Ga5N2As3 in R3m, on the lattice of Ga5N2P3 by r²SCAN -> mean nearest-neighbour distance 2.124 Å, average nearest-neighbor distance at the 4-coordinate As site 2.310 Å
tetragonal Ni₂CuGa in I4̄m2, on the lattice of Ni2CuAl by r²SCAN -> mean nearest-neighbour distance 2.517 Å, average nearest-neighbor distance at the 12-coordinate Ga site 2.519 Å
FrGaP in Immm, (100) surface, 3.9 Å film by r²SCAN -> mean nearest-neighbour distance 2.596 Å, film thickness t from the outermost nuclear positions 3.308 Å, shortest nearest-neighbor distance 2.082 Å
NbAu2 in P6/mmm, (11-20) surface, 6.9 Å film by r²SCAN -> mean nearest-neighbour distance 2.743 Å, film thickness t from the outermost nuclear positions 4.941 Å, shortest nearest-neighbor distance 2.743 Å